Simulation summary

When MgZnSnSiO6 (R3) is calculated with MACE-MPA-0 (machine-learned potential), the volume of the conventional unit cell (hexagonal axes) is 312.7 Å³ and the number of formula units Z is 3. We ran r²SCAN on Y3Zn2Al9 (Immm) and found that its volume of the conventional unit cell is 528.4 Å³ and its number of formula units Z is 2.